CsZnIn2Br5 [I4/mcm] by r2SCAN+rVV10 -> ΔE<sub>hull</sub> 3 meV per atom, cohesive energy E<sub>c</sub> 2.83 eV/atom, ρ<sub>calc</sub> 4.72 g/cm³
Ag2TcF7 [C2/c] by DFT-r2SCAN -> ΔE<sub>hull</sub> 9 meV per atom, cohesive energy E<sub>c</sub> 3.70 eV/atom, ρ<sub>calc</sub> 5.36 g/cm³